Simulation summary

Li3Lu2Pb3Pt3Sc (Imm2) by r²SCAN → lowest optical phonon frequency at Γ (imaginary shown as negative) 47.51 cm-1